First-principles data

## rhombohedral Cl6 Ir1 K3 [R-3, rhombohedral]
r2SCAN results
unit cell volume (hexagonal axes, 60 atoms): 1806 Å³

## LiInSi$_2$Se$_6$ [Cc]
r2SCAN+rVV10 results
cell volume (40 atoms): 1052 Å³

## Li$_4$Ni$_3$Ti$_3$Nb$_2$O$_{16}$ [Cm]
r2SCAN+U results
unit cell volume (56 atoms): 584.1 Å³

## YHfSi [P4/nmm]
r2SCAN results
unit-cell volume: 134.6 Å³
number of atoms in the cell: 6

## MgHg6Te7 [R3m]
r2SCAN results
volume of the unit cell (hexagonal axes, Z = 3): 1481 Å³

## LaPtSi2 [Cmcm]
rev-vdW-DF2 results
unit cell volume: 316.5 Å³
number of formula units Z: 4

## Mg$_3$Ga$_2$O$_4$ [P2$_1$/m]
r2SCAN results
conventional cell volume (72 atoms): 794.9 Å³

## Na4Cd4As3P [P-43m]
PBEsol results
unit cell volume: 270.1 Å³
number of formula units Z: 1

## Cd$_2$HgS$_2$Te [P3m1]
Stillinger-Weber (force field) results
cell volume V: 166.0 Å³
number of formula units Z: 1

## Sr$_2$Cu$_3$ZnGe$_4$ [P-4m2]
r2SCAN results
unit cell volume: 187.4 Å³
number of formula units Z: 1
volume per atom: 18.74 Å³

## CeTeCl [P4/nmm]
PBEsol results
conventional cell volume (6 atoms): 158.0 Å³
volume per atom: 26.33 Å³

## LaYSc2Au4Ga4 [C2/m]
r2SCAN+D3(BJ)-ATM results
unit cell volume: 482.5 Å³
number of atoms in the cell: 24

## La$_2$CoTiS$_6$ [P4/mmm]
MACE-MPA-0 (machine-learned potential) results
unit cell volume: 197.9 Å³
number of formula units Z: 1

## α-Ca
OFR2 results
unit cell volume (4 atoms): 166.5 Å³

## RhIrCu$_2$ [P4mm]
r2SCAN results
conventional cell volume: 51.28 Å³
number of atoms in the cell: 4
volume per atom: 12.82 Å³

## LiAgB2Si2 [P-3m1]
BLYP results
cell volume V (Z = 1): 88.16 Å³

## Pd$_2$NiAl$_3$ [P4/mmm]
PET-OMat-S (machine-learned potential) results
volume of the conventional unit cell: 82.34 Å³
number of atoms in the cell: 6

## GaY$_2$BBi$_4$ [P3m1]
PET-OMat-S (machine-learned potential) results
volume of the conventional unit cell (Z = 1): 275.9 Å³

## Hf$_4$TiZn$_5$ [P4/mmm]
r2SCAN results
volume of the conventional unit cell: 171.4 Å³
number of formula units Z: 1
volume per atom: 17.14 Å³

## zinc-blende GaP [F-43m]
PBEsol results
unit-cell volume (8 atoms): 160.9 Å³

## ZrVO$_4$ [Pnna]
PBE+U results
unit-cell volume (Z = 4): 257.5 Å³

## YSeF [P63/mmc]
LDA results
volume of the conventional unit cell: 102.8 Å³
number of atoms in the cell: 6

## Na$_3$As [P6$_3$/mmc]
PBEsol results
cell volume V: 198.1 Å³
number of atoms in the cell: 8

## SnPt$_2$S$_2$Te$_4$ [C2/m]
r2SCAN+D3(BJ) results
unit cell volume: 448.9 Å³
number of atoms in the cell: 18
volume per atom: 24.94 Å³